{"compound": "monoclinic Ba2 Cu1 F14 Mn2 Zn1", "space_group": "C2/c, monoclinic", "method": "r²SCAN+U", "electron mass (at 15° from the normal to the ab plane) [m_e]": 9.4, "electron mass (along b) [m_e]": 18}
{"compound": "Pb3ZrTi2O9", "space_group": "Pmm2", "method": "DFT (r2SCAN)", "largest longitudinal e [C/m²]": 6.15, "largest longitudinal d [pC/N]": 95.1, "largest shear d [pC/N]": 207, "size of hydrostatic d [pC/N]": 46.5, "largest longitudinal g [mV m/N]": 216, "largest thickness coupling k2 [%]": 44.3}
{"compound": "cubic Cd1 Cs2 F6 Pb1", "space_group": "Fm-3m, cubic", "method": "DFT (r2SCAN)", "distance to the next valence band [eV]": 1.64}
{"compound": "rhombohedral Mo1 Pd4", "space_group": "R-3m, rhombohedral", "method": "DFT (r2SCAN)", "lowest optical phonon at the zone centre (negative if imaginary) [cm⁻¹]": 54.11}